PET-MAD-S 1.6 (machine-learned potential) run on LiTaO3 (R-3c) finished: volume of the unit cell (hexagonal axes) = 317.4 Å³, number of formula units Z = 6
PBEsol run on cubic BaBiO3 (Fm-3m) finished: volume of the unit cell (40 atoms) = 662.3 Å³, volume per atom = 16.56 Å³
r2SCAN run on CrIr3 (Pm-3m) finished: volume of the unit cell (4 atoms) = 55.13 Å³, volume per atom = 13.78 Å³
PBEsol run on SnSiO4 (No. 82) finished: volume of the unit cell = 214.4 Å³, number of formula units Z = 2